First-principles data

Q: What does r2SCAN+rVV10 give for NbTeSe (#160)?
A: The volume dependence of the magnetic moment, ∂ln m/∂ln V is 0.98 and the bulk modulus (K) is 34.8 GPa.

Q: What does DFT-r2SCAN give for ordered Hf₀.₅Zr₀.₅PtCuIn (#115)?
A: The reflectivity at 450 nm is 42 %, the reflectivity at 550 nm is 43 %, the reflectivity at 633 nm is 51 % and the reflectivity at 650 nm is 53 %.

Task: estimate the DFT-r2SCAN result for a (013)-oriented Mn₃FeGe₂ surface (#38).
Answer: surface energy γ 1.16 J/m^2

Q: What does DFT-r2SCAN give for V₁₇S₃₂ (#160)?
A: The shear modulus is 32 GPa and the E is 76 GPa.

Q: What does DFT-r2SCAN give for ordered SrIr₂Sn₀.₅Ge₁.₅ (#115)?
A: The volume-specific absorption cross-section σ_abs/V of a small sphere in H₂O (400–700 nm) is 22 μm²/μm³ and the volume-specific absorption cross-section σ_abs/V of a small sphere in H₂O (700–1350 nm) is 5.4 μm²/μm³.

Q: What does HSE06@PBE give for InGaS2 (P63mc)?
A: The calculated direct band gap is 1.859 eV.

Q: What does DFT-r2SCAN give for CoCr2Se4 (C2/m)?
A: The single-axis rms displacement u_rms (Co, 298 K) is 0.106 angstrom, the single-axis rms displacement u_rms (Cr, 298 K) is 0.081 angstrom and the single-axis rms displacement u_rms (Se, 298 K) is 0.081 angstrom.

Q: What does DFT-HSE06 give for Ag₃Cu₄F₁₂ (#139)?
A: The calculated band-gap energy is 0.00 eV.

Task: estimate the DFT-HSE06 result for KTlInF₇ (#71) (Imm2-type order, 100% pairs of dissimilar atoms).
Answer: V/N 16.0 A^3/atom

Task: estimate the r2SCAN+rVV10 shifted to the HSE06 gap result for Cs₂KPuBr₆ (#225).
Answer: absorption threshold for vertical transitions at α = 10 μm⁻¹ 5.93 eV, 589 nm absorption coefficient due to k-conserving transitions 0.00 per μm and theoretical maximum power conversion efficiency of a 0.5 μm thick solar cell from direct absorption 0.1 %

Task: estimate the HSE06 with spin–orbit coupling result for CuSnSeF (P4/nmm).
Answer: Seebeck tensor component S_aa at 600 K without doping -148 μV K⁻¹, Seebeck tensor component S_aa at 900 K without doping -83 μV K⁻¹, Seebeck coefficient S_c of the undoped material at 600 K -1030 μV K⁻¹ and Seebeck coefficient S_c of the undoped material at 900 K -760 μV K⁻¹

Task: estimate the r2SCAN+rVV10 result for amorphous zirconium tungsten oxide (W/(Zr+W) = 0.4) (remark: a learned potential made the glass).
Answer: electronic dielectric constant 4.21 and static dielectric constant (electronic + ionic) 17.8

Task: estimate the r2SCAN+rVV10 result for monoclinic Al₂O₃(100) on a FeSe₂(101) substrate.
Answer: work of separation per unit area 0.419 J/m^2, shortest distance across the interface 2.91 angstrom and interface dipole potential 0.307 eV

Task: estimate the DFT-r2SCAN result for Pt₇Ge₂Sb (#139).
Answer: bulk modulus K 200 GPa

Task: estimate the DFT-r2SCAN result for CaEu₂IrO₆ (#14).
Answer: orbital-resolved DOS at E_F for Ca 3d (eV⁻¹ per Ca atom) 0.059, orbital-resolved DOS at E_F for Eu 5d (eV⁻¹ per Eu atom) 0.067, orbital-resolved DOS at E_F for Eu 4f (eV⁻¹ per Eu atom) 2.13, orbital-resolved DOS at E_F for Ir 5d (eV⁻¹ per Ir atom) 1.36 and orbital-resolved DOS at E_F for O 2p (eV⁻¹ per O atom) 0.17

Q: What does r2SCAN+rVV10 give for a (101̄4)-oriented K₃Na₃Bi₇Te₁₄ surface (#148)?
A: The surface energy γ is 0.40 J/m^2.